Simulation summary

At the r2SCAN level, Sc$_{3}$PTe$_{2}$ [C2/c] shows a reflectance at 450 nm of 32 %, a reflectance at 550 nm of 27 %, a reflectance at 633 nm of 23 % and a reflectance at 650 nm of 23 %.
At the r2SCAN level, CaPd2Si [Pnma] shows a reflectance at 450 nm of 45 %, a reflectance at 550 nm of 52 %, a reflectance at 633 nm of 49 % and a reflectance at 650 nm of 49 %.
According to r2SCAN, Sc$_{4}$Ni$_{2}$Rh [R$\bar{3}$m] has a reflectance at 450 nm of 40 %, a reflectance at 550 nm of 44 %, a reflectance at 633 nm of 48 % and a reflectance at 650 nm of 50 %.
At the r2SCAN level, LaYIrGa [Amm2] shows a reflectance at 450 nm of 52 %, a reflectance at 550 nm of 50 %, a reflectance at 633 nm of 55 % and a reflectance at 650 nm of 56 %.
According to r2SCAN, Y$_{2}$Ir$_{3}$Al$_{9}$ [Cmcm] has a reflectance at 450 nm of 48 %, a reflectance at 550 nm of 48 %, a reflectance at 633 nm of 44 % and a reflectance at 650 nm of 44 %.
At the r2SCAN level, ScIr$_{3}$Ge$_{7}$ [R$\bar{3}$c] shows a reflectance at 450 nm of 50 %, a reflectance at 550 nm of 50 %, a reflectance at 633 nm of 52 % and a reflectance at 650 nm of 52 %.
At the r2SCAN level, TiTaCrCo [F$\bar{4}$3m] shows a reflectance at 450 nm of 58 %, a reflectance at 550 nm of 58 %, a reflectance at 633 nm of 57 % and a reflectance at 650 nm of 57 %.
According to r2SCAN, GaAlSn [F-43m] has a reflectance at 450 nm of 82 %, a reflectance at 550 nm of 90 %, a reflectance at 633 nm of 91 % and a reflectance at 650 nm of 90 %.
At the r2SCAN level, Y$_{5}$Se$_{2}$S$_{5}$ [C2/m] shows a reflectance at 450 nm of 22 %, a reflectance at 550 nm of 17 %, a reflectance at 633 nm of 14 % and a reflectance at 650 nm of 14 %.
According to r2SCAN, NdPtGe$_{2}$ [Immm] has a reflectance at 450 nm of 48 %, a reflectance at 550 nm of 48 %, a reflectance at 633 nm of 49 % and a reflectance at 650 nm of 49 %.
According to r2SCAN, YNiZn [Pnma] has a reflectance at 450 nm of 62 %, a reflectance at 550 nm of 56 %, a reflectance at 633 nm of 58 % and a reflectance at 650 nm of 58 %.
At the r2SCAN level, rhombohedral Cr$_{2}$Se$_{3}$ [R$\bar{3}$] shows a reflectance at 450 nm of 37 %, a reflectance at 550 nm of 38 %, a reflectance at 633 nm of 34 % and a reflectance at 650 nm of 34 %.
At the r2SCAN level, MgZrPd$_{2}$Cu$_{2}$Al$_{2}$ [P$\bar{4}$m2] shows a reflectance at 450 nm of 43 %, a reflectance at 550 nm of 48 %, a reflectance at 633 nm of 55 % and a reflectance at 650 nm of 55 %.
According to r2SCAN, Y$_{3}$TiGa$_{12}$ [P4/mmm] has a reflectance at 450 nm of 66 %, a reflectance at 550 nm of 66 %, a reflectance at 633 nm of 66 % and a reflectance at 650 nm of 66 %.
At the r2SCAN level, RhPd$_{3}$Pt$_{4}$ [I4/mmm] shows a reflectance at 450 nm of 71 %, a reflectance at 550 nm of 76 %, a reflectance at 633 nm of 78 % and a reflectance at 650 nm of 78 %.
At the r2SCAN level, YTiSi$_{3}$ [P6$_{3}$/mmc] shows a reflectance at 450 nm of 47 %, a reflectance at 550 nm of 48 %, a reflectance at 633 nm of 47 % and a reflectance at 650 nm of 47 %.
According to r2SCAN, V4NiGeC2 [P-6m2] has a reflectance at 450 nm of 52 %, a reflectance at 550 nm of 56 %, a reflectance at 633 nm of 56 % and a reflectance at 650 nm of 57 %.
At the r2SCAN level, AuAsSe [P1] shows a reflectance at 450 nm of 40 %, a reflectance at 550 nm of 45 %, a reflectance at 633 nm of 48 % and a reflectance at 650 nm of 49 %.
At the r2SCAN level, Ni$_{8}$Ga$_{2}$P [Immm] shows a reflectance at 450 nm of 50 %, a reflectance at 550 nm of 56 %, a reflectance at 633 nm of 60 % and a reflectance at 650 nm of 61 %.
According to r2SCAN, Ta$_{3}$W$_{2}$Mo$_{3}$ [Immm] has a reflectance at 450 nm of 53 %, a reflectance at 550 nm of 55 %, a reflectance at 633 nm of 59 % and a reflectance at 650 nm of 60 %.
According to r2SCAN, Au$_{3}$GaBi$_{2}$ [Imm2] has a reflectance at 450 nm of 72 %, a reflectance at 550 nm of 72 %, a reflectance at 633 nm of 75 % and a reflectance at 650 nm of 75 %.
According to r²SCAN+rVV10, La$_{4}$YTe$_{5}$ [I4/m] has a reflectance at 450 nm of 13 %, a reflectance at 550 nm of 19 %, a reflectance at 633 nm of 30 % and a reflectance at 650 nm of 30 %.
At the r2SCAN level, GeV4Se4S4 [F-43m] shows a reflectance at 450 nm of 34 %, a reflectance at 550 nm of 29 %, a reflectance at 633 nm of 25 % and a reflectance at 650 nm of 26 %.
At the r2SCAN level, NiPt2 [Immm] shows a reflectance at 450 nm of 66 %, a reflectance at 550 nm of 71 %, a reflectance at 633 nm of 73 % and a reflectance at 650 nm of 72 %.